cubic trizirconium tetranitride; GGA-PBE; formation enthalpy -1.5 eV per atom
antimony tritelluride in Pnma, atomically thin sheet, 1 layer; r2SCAN+D3(BJ) (remark: doubtful: it includes the strain energy of another functional's geometry); formation enthalpy 0.0 eV per atom
Mg₃Ru in P4/mmm; r²SCAN; formation enthalpy 0.1 eV per atom
K₂NaSbS₃ in Cc; r²SCAN; formation enthalpy -1.1 eV per atom
antifluorite dipotassium telluride; PET-OMAD-S (machine-learned potential); formation enthalpy -1.0 eV per atom
HgSn₅ in P6/mmm; r²SCAN; formation enthalpy 0.1 eV per atom
RbPbBiF₆ in Imm2; r²SCAN; formation enthalpy -2.7 eV per atom
Cs₃Mn₂P₂H in I4/mmm; r²SCAN; formation enthalpy -0.5 eV per atom
Ta₂Te₃ in C2/m; rev-vdW-DF2; formation enthalpy -0.3 eV per atom
NaBaPo₃ in Cmcm; r2SCAN+rVV10; formation enthalpy -1.0 eV per atom
Li9Zn2P2F7 in Cmcm; r²SCAN; formation enthalpy -2.4 eV per atom
pentlandite nonacobalt octasulfide; r²SCAN; formation enthalpy -0.4 eV per atom; vs experiment: formation enthalpy -820 kJ/mol
MnIr in I4₁/amd; r²SCAN; formation enthalpy -0.4 eV per atom
Ca3Fe5O12 in R3; r2SCAN+U; formation enthalpy -2.0 eV per atom
Si₅Br₁₂ in R3; r2SCAN+D4; formation enthalpy -0.8 eV per atom
NaGe₃P₃ in Pmc2₁; r²SCAN; formation enthalpy -0.2 eV per atom